rhombohedral BaRhZn2 intermetallic [R-3m] | HSE (remark: doubtful) | Fermi-surface average of vF 5.314 10⁵ m/s